Yb₂Cu₃(TeO₃)₄Cl₄ [P1̄, No. 2] by r2SCAN+rVV10 -> cell volume V (Z = 1) 388.2 Å³
Lu₂Cr₂WO₁₂ [Fddd, No. 70] by r2SCAN -> cell volume V 1912 Å³, number of formula units Z 8
ZrO₂ [Pmma, No. 51] by PBE -> cell volume V (18 atoms) 408.4 Å³, volume per atom 22.69 Å³
MgCdSnS₃ [P3m1, No. 156] by PET-OMat-S (machine-learned potential) -> cell volume V (6 atoms) 127.8 Å³
wolframite-type NiMoO4 [P2/c] by HSE06 (remark: not the ground state) -> cell volume V (12 atoms) 127.0 Å³, volume per atom 10.58 Å³
W₂MoSi₆ [Immm, No. 71] by PBE -> cell volume V (Z = 2) 246.2 Å³
HfPdGa [P-6m2] by HSE06 -> cell volume V (3 atoms) 51.52 Å³
LaKF₄ [P4/mmm, No. 123] by PBEsol+U+D3(BJ) -> cell volume V (Z = 1) 98.56 Å³
Rb5Mn2O8(O2)2 [P21/m] by r2SCAN -> cell volume V (38 atoms) 788.9 Å³
CaMg₂PtAl₃Ge₂ [Amm2, No. 38] by r2SCAN -> cell volume V (Z = 2) 330.1 Å³
B₂Al₂N₃As [Pmm2, No. 25] by HSE06 -> cell volume V 78.76 Å³, number of formula units Z 1, volume per atom 9.845 Å³
Sc₃RuPt₂ [P4/mmm, No. 123] by SG4 -> cell volume V 100.7 Å³, number of atoms in the cell 6
Ge₃C [P6₃mc, No. 186] by HSE06 -> cell volume V (8 atoms) 136.6 Å³
NiPt₃B [R3̄m, No. 166] by r2SCAN -> cell volume V (hexagonal axes, 30 atoms) 410.7 Å³
Lu5ScAl6O18 [Pmc21] by r2SCAN -> cell volume V 589.2 Å³, number of atoms in the cell 60, volume per atom 9.820 Å³
In₄NP₂Sb [P3m1, No. 156] by PET-MAD-S 1.6 (machine-learned potential) -> cell volume V (Z = 1) 199.3 Å³
Y₃Co₇Pt₂ [R3̄m, No. 166] by PBEsol -> cell volume V (hexagonal axes, Z = 3) 533.5 Å³
Ti₃NbRu₄ [P4/mmm, No. 123] by PET-MAD-S 1.6 (machine-learned potential) -> cell volume V (Z = 1) 119.6 Å³
Ca2PbI6 [P-31m] by rev-vdW-DF2 -> cell volume V 368.2 Å³, number of formula units Z 1
ThSe [Pm-3m] by r2SCAN -> cell volume V (2 atoms) 49.18 Å³
ordered Ge₀.₂₅Si₀.₇₅ [P3m1, No. 156] by PBEsol -> cell volume V 247.3 Å³, number of atoms in the cell 12, volume per atom 20.61 Å³
MgZnTe₂ [Pmn2₁, No. 31] by SevenNet-0+D3(BJ) (machine-learned potential) -> cell volume V 244.3 Å³, number of formula units Z 2
K2SiBrI5 [I4mm] by MACE-MPA-0 (machine-learned potential) -> cell volume V (Z = 2) 709.0 Å³
NbSn₂Se₂Te₄ [P3m1, No. 156] by r2SCAN+rVV10 -> cell volume V 253.4 Å³, number of atoms in the cell 9